{"formula": "intermetallic In₅Sn", "sg": "Cmmm", "xc": "r2SCAN meta-GGA", "magnetic moment per formula unit [μB]": 0.00}
{"formula": "magnesium tungsten oxide Mg₄W₂O₉", "sg": "C2/c", "xc": "r2SCAN+U", "magnetic moment per formula unit [μB]": 2.00}
{"formula": "Pd5Co2Sn", "sg": "I4/mmm", "xc": "DFT-LDA", "remark": "another spin order may be lower", "net magnetic moment [μB per formula unit]": 4.43}
{"formula": "intermetallic MnPt₅Bi", "sg": "P4/mmm", "xc": "r2SCAN meta-GGA", "net moment [μB/formula unit]": 4.74}
{"formula": "Li17MnN6", "sg": "Immm", "xc": "r2SCAN meta-GGA", "magnetic moment [μB per formula unit]": 0.00}
{"formula": "Sr2Co3O5", "sg": "Cmmm", "xc": "DFT-LDA", "remark": "another spin order may be lower", "magnetic moment [μB/formula unit]": 6.08}
{"formula": "sodium lithium carbide NaLiC₁₂", "sg": "Pmmm", "xc": "r2SCAN meta-GGA", "magnetic moment [μB per formula unit]": 0.00}
{"formula": "NaCu2MnTc4O12", "sg": "Immm", "xc": "r2SCAN+U+rVV10", "magnetic moment per formula unit [μB]": 0.00}
{"formula": "intermetallic Hf₃TcIn₂", "sg": "P4/mmm", "xc": "r2SCAN meta-GGA", "total magnetization per formula unit [μ_B]": 0.00}
{"formula": "Ca4AsBr5", "sg": "Cmmm", "xc": "r2SCAN meta-GGA", "total spin moment [μB per formula unit]": 0.00}
{"formula": "intermetallic FeCo₃Ni₄", "sg": "Immm", "xc": "vdW-DF2", "remark": "another spin order may be lower", "total spin moment per formula unit [μB]": 10.04}
{"formula": "barium iridium phosphide BaIrP", "sg": "P2₁3", "xc": "r2SCAN+rVV10", "total magnetic moment per formula unit [μB]": 0.00}
{"formula": "calcium nickel silicide Ca₂Ni₃Si₈", "sg": "Amm2", "xc": "r2SCAN meta-GGA", "magnetic moment [μB/formula unit]": 0.00}
{"formula": "barium copper niobium oxide Ba₂CuNbO₆", "sg": "R-3m", "xc": "r2SCAN meta-GGA", "magnetic moment per formula unit [μB]": 2.0}
{"formula": "intermetallic Na₆PdAu₂", "sg": "Immm", "xc": "DFT (PBE)", "magnetic moment per formula unit [μB]": 0.00}
{"formula": "zirconium niobium phosphide ZrNbP", "sg": "P6₃mc", "xc": "r2SCAN meta-GGA", "net moment [μB/formula unit]": 0.00}